| Compound | Symmetry | Case | Functional | Remark | Result |
|---|---|---|---|---|---|
| AgNbS₂ | P6₃/mmc | - | DFT (r2SCAN) | - | states at the Fermi level 0.086 per eV per atom |
| BaAg2Sb2 | P4/nmm | - | r²SCAN+rVV10 | - | interband ε2 (0.5 eV) 28; interband ε2 (0.75 eV) 17; interband ε2 (1 eV) 8.3; interband ε2 (1.25 eV) 4.9; interband ε2 (1.5 eV) 3.6; interband ε2 (2 eV) 10 |
| Ge₂Mg₆Si | Immm | T = 600 K | DFT (r2SCAN) | - | lattice thermal conductivity (a) 3.5 W/(m K); lattice thermal conductivity (b) 3.4 W/(m K); lattice thermal conductivity (c) 3.1 W/(m K) |
| coesite (O₂Si) | - | P_{Si} defect, 8f position, fractional coordinates 0.22, 0.41, 0.46, synthesis conditions most favouring the defect | r²SCAN with HSE06 band edges | - | formation energy with Fermi level at valence band top (charge +1) -3.43 eV; formation energy with Fermi level at valence band top (charge 0) 2.87 eV; formation energy with Fermi level at valence band top (charge -1) 8.52 eV |
| ScTi2NbN4 | P2/m | - | DFT (r2SCAN) | - | unscreened plasma energy of free electrons 6.49 eV; least unscreened plasma energy over polarisations 5.40 eV; lowest plasmon 2.82 eV; width of clear window above plasmon 0.00 eV; plasmonic quality −ε1/ε2 at 633 nm 2.9; sunlight absorbed by an opaque piece 25 % |
| MnNi₂Y₂ | Immm | - | DFT (r2SCAN) | - | plasma frequency 2.95 eV; rms Fermi velocity 2.87 ×10⁵ m/s; resistivity times mean free path 17.3 ×10⁻¹⁶ Ω m²; lowest plasma frequency 2.28 eV; highest plasma frequency 3.79 eV; resistivity times mean free path along best axis 11.7 ×10⁻¹⁶ Ω m² |
| Pt2CdGa2 | P-3m1 | - | DFT (PBEsol) | - | lowest optical phonon at the zone centre (negative if imaginary) 78.17 cm⁻¹ |
| B2 BaTe | - | (001) in-plane biaxial strain of -1.5%, no out-of-plane cell relaxation | vdW-DF-cx | - | energy relative to the unstrained cell 5.199 meV/atom; mean in-plane stress, positive in tension -1.620 GPa |
| DyGe₂Pt₂ | P4/nmm | - | DFT (r2SCAN) | has imaginary modes | most imaginary phonon frequency -40 cm-1; highest phonon frequency 263 cm-1 |
| Cs₄PbSnZn₂ | Amm2 | - | DFT (r2SCAN) | - | energy above hull 0.0 meV/atom; cohesive energy 1.71 eV/atom; density 4.59 g/cm³; formation energy with spin-orbit coupling -0.248 eV/atom |
| AsAt₃Ba₆Te₂ | C2/m | - | r²SCAN+rVV10 | - | electrons per atom (filled shells, Te 5s) 1.8; band centre from the Fermi level (filled shells, Te 5s) -11.85 eV; electrons per atom (filled shells, Te 5p) 5.4; band centre from the Fermi level (filled shells, Te 5p) -3.60 eV; electrons per atom (filled shells, At 6p) 5.7; band centre from the Fermi level (filled shells, At 6p) -5.18 eV |
| CaInAlF6 | P312 | - | DFT (r2SCAN) | - | electron density of states mass 2.1 m_e; effective density of conduction states at 300 K 7.5e+19 per cm³; distance to the next conduction band 1.07 eV; hole mass 2.2 m_e; hole density of states mass 3.2 m_e; effective density of valence states at 300 K 1.4e+20 per cm³ |
| Ag2TeSeS2 | Cc | - | r²SCAN+rVV10 | - | hydrostatic bulk modulus 16.8 GPa |
| Cl₄MnV | Imma | - | hybrid DFT (HSE06) | - | calculated least direct gap 3.88 eV |
| BiHgNaSr | F4̄3m | (001) in-plane biaxial strain of -4.5%, no out-of-plane cell relaxation | hybrid DFT (HSE06) | - | mean distance to the nearest neighbour 3.329 Å; shortest distance from Hg to its first shell of neighbours 3.329 Å; longest distance from Hg to its first shell of neighbours 3.329 Å |
| CuK₂NbS₄ | Fddd | - | HSEsol | - | calculated least direct gap 3.22 eV; calculated band gap with spin-orbit coupling 3.02 eV; density 2.92 g/cm³; energy above competing phases -5 meV/atom |
| AuNiZn₄ | C2/m | - | DFT (r2SCAN) | - | mean Bader basin volume (Ni) 12.9 Å³; mean Bader basin volume (Au) 20.1 Å³; mean Bader basin volume (Zn) 12.3 Å³ |
| EuRuOsP2 | I-4m2 | - | DFT (r2SCAN) | - | states at the Fermi level per eV per atom of its element (Eu 5d) 0.25; states at the Fermi level per eV per atom of its element (Eu 4f) 0.58; states at the Fermi level per eV per atom of its element (Ru 4d) 0.39; states at the Fermi level per eV per atom of its element (Os 5d) 0.37; states at the Fermi level per eV per atom of its element (P 3p) 0.20 |
| AsGa | - | nearest-neighbor S_{As}–v_{As} pair | hybrid DFT (HSE06) | the host may rearrange around S_As–v_As(0); S_As–v_As can rearrange into a lower defect | net spin moment (charge 0) 0 μB |
| BiTeY₂ | R3̄m | - | r²SCAN+rVV10 | - | bulk modulus 64 GPa |
| BiCmV2O8 | I-4m2 | - | DFT (r2SCAN) | - | calculated band gap with spin-orbit coupling 2.02 eV |
| Ca₂LaNbO₆ | R3 | T = 300 K | DFT (r2SCAN) | - | cubic forces at classical thermal displacements percent of harmonic 17; four phonon percent of heat carrying phonons scattering 4; tunnelling percent of conductivity 11 |
| Al₅CuMn₄ | P4/mmm | - | PET-OMat-S (machine-learned potential) | - | shear modulus (Hill average) 77.97 GPa; Young's modulus (Hill average) 196.6 GPa; elastic constant C11 275.5 GPa; elastic constant C12 53.89 GPa; elastic constant C13 106.6 GPa; elastic constant C33 163.2 GPa |
| BaCaCoNNa | Imma | - | DFT (r2SCAN) | - | mean distance from Ca to its 2 nearest neighbours 2.703 Å |